Calculated properties

Within SCAN+rVV10, ScFePt2 (C2/m, monoclinic) (remark: another spin order may be lower) is found to have a total magnetic moment of 2.85 μB/formula unit.
Ta2C (ditantalum carbide) (P63mc, hexagonal) was studied in r²SCAN, where its net moment per formula unit equals 0.00 μB.